DFT results

At the r2SCAN+rVV10 level, trigonal Ge2Sb2Te5(0001) covered by hexagonal WS2(0001) shows a work of separation of 0.275 J/m², a shortest distance across of 3.54 Å and an interface dipole of 0.0727 eV.
At the r2SCAN+rVV10 level, I-42d AgAlSe2(110) on Fmmm Rb2P3(001) shows a work of separation of 0.40 J/m², a shortest distance across of 3.24 Å and an interface dipole of 3.32 eV.
At the r2SCAN+rVV10 level, P-6m2 InSe(0001) on P63/mmc Li3P(0001) shows a work of separation of 0.47 J/m² and a shortest distance across of 2.61 Å.
At the r2SCAN+rVV10 level, rhombohedral MoS2(0001) covered by pyroxene-type BiGaO3(010) shows a work of separation of 0.24 J/m², a shortest distance across of 3.54 Å and an interface dipole of -0.15 eV.
According to r2SCAN+rVV10, rock-salt MgO(100) covered by cubic YNiBi(100) has a work of separation of 0.846 J/m², a shortest distance across of 1.95 Å and an interface dipole of 1.30 eV.
At the r2SCAN+rVV10 level, cubic GaN(111)A covered by trigonal TiTe2(0001) (remark: this method failed a lab check: work of separation) shows a work of separation of 0.786 J/m².
According to r2SCAN+rVV10, P63/mmc NiAs(10-10) on Pnma CaMnO3(100) (remark: this method failed a lab check: work of separation) has a work of separation of 1.50 J/m².
According to r2SCAN+rVV10, Pmn21 WTe2(001) on Fm-3m TiN(100) has a work of separation of 0.814 J/m², a shortest distance across of 2.88 Å and a contact potential of 1.78 eV.
According to r2SCAN+rVV10, a Cu(001) coating on Ca-ended CaZrO3(010) (remark: this method failed a lab check: a work of adhesion's change between two substrates) has a work of separation of 1.09 J/m², a work of adhesion (at most twice the metal's surface energy) of 1.09 J/m² and a contact angle of 118 degrees.
At the r2SCAN+rVV10 level, a Sr(111) coating on N-ended Ta2N(0001) shows a work of separation of 2.08 J/m², a work of adhesion (at most twice the metal's surface energy) of 0.86 J/m², a contact angle of 0 degrees and a spacing of 1.80 Å.
At the r2SCAN+rVV10 level, half-Heusler LiZnP(110) covered by cubic GaAs(110) shows a work of separation of 1.54 J/m², a shortest distance across of 2.41 Å and an interface dipole of 0.850 eV.
According to r2SCAN+rVV10, orthorhombic PbCl2(100) covered by cubic RuAl(100) (remark: this method failed a lab check: work of separation) has a work of separation of 1.52 J/m².